Computed values

Within PET-OMAD-S (machine-learned potential), tetragonal Rh₄Y₃Zr in P4/mmm, no. 123 is found to have a formation energy per atom of -0.82 eV atom⁻¹.

Within DFT-PBEsol, tetragonal CsNbTe₄Tl₂ in I4̄2m, no. 121 is found to have an elastic constant C33 of 22.98 GPa, an elastic constant C44 of 3.50 GPa, a νH of 0.341, a longitudinal sound speed in the polycrystalline material of 1.958 km s⁻¹, a transverse wave speed cT in a polycrystalline solid of 0.962 km s⁻¹ and a Debye temperature ΘD from the average sound velocity of 95.81 K.

Within DFT-r2SCAN, In2Ta2NbSe6 in R32 is found to have a wavelength of the dip in R(λ) of 650 nm and a dip reflectivity R_dip of 32 %.

Within TASK, trigonal Cl₆MnNaSc in P312, no. 149 is found to have a largest atomic spin magnetic moment of 4.635 μB.

V12NiSi3 in Pmmm was studied in DFT-r2SCAN, where its density ρ equals 6.16 g/cm^3.

rhombohedral GeHo₂I₂ in R3̄m, no. 166 was studied in r²SCAN+rVV10, where its band center ε_5p − E_VBM of occupied I states equals -3.56 eV.

tetragonal CCo₆Ge₂ in P4/mmm, no. 123 was studied in DFT-r2SCAN, where its μ0M equals 0.54 T and its electron spin polarisation at εF equals -17 %.

The (112̄0) surface plane of rhombohedral ordered Mg₀.₂₅Zn₀.₇₅Se₀.₇₅Te₀.₂₅ in R3m, no. 160 (8.2-Å-thick slab) was studied in DFT-PBEsol, where its valence band maximum below the vacuum level equals 5.63 eV.

monoclinic CaF₈LiPu in C2, no. 5 was studied in DFT-HSE06, where its computed Eg^dir equals 3.27 eV.

triclinic C₁₁H₁₄Cl₂N₂Sn in P1̄, no. 2 was studied in r²SCAN+rVV10, where its VB1–VB2 splitting equals 0.00 eV.

C16H16BrNO4 in Cc was studied in r²SCAN+rVV10, where its Bader volume averaged over C sites equals 9.7 Å3, its Bader volume averaged over H sites equals 6.1 Å3, its Bader volume averaged over O sites equals 14.7 Å3, its Bader volume averaged over N sites equals 13.4 Å3 and its Bader volume averaged over Br sites equals 35.3 Å3.

LaPd2Ge3 in I4/mmm was studied in DFT-r2SCAN, where its unscreened Drude plasma energy equals 4.28 eV, its minimum unscreened ħω_p over polarizations equals 2.68 eV, its energy of the lowest-lying plasmon equals 13.93 eV, its localized surface plasmon resonance quality factor −ε1/ε2 at 633 nm equals 0.16, its solar absorptance of an opaque sample equals 41 % and its luminous transmittance T_lum for a 10 nm thin film equals 31 %.

monoclinic CdGeMg₂S₄ in Cm, no. 8 was studied in rev-vdW-DF2 (remark: doubtful: the result may have an error that comes from the set-up or the analysis), where its average distance from the S site to its first coordination shell equals 2.638 Å.

Within DFT-r2SCAN, Sr2PdIn2Sn4 in I4/mmm is found to have a magnitude of the In quadrupole coupling constant of 105 MHz, a max. NQR freq. (In) of 17.5 MHz, an electric field gradient Vzz at Sn of -5.21 ×10²¹ V/m² and a ηQ(Sn) of 0.06.

The (001) surface plane of tetragonal Ba₃O₇Sn₂ in I4/mmm, no. 139 (terminated by O over Ba) was studied in DFT-r2SCAN, where its computed forbidden gap width at the crystal surface equals 2.50 eV.

cubic AlCoNi₂ in F4̄3m, no. 216 was studied in DFT-r2SCAN, where its electronic DOS at the Fermi energy equals 0.88 per eV per atom.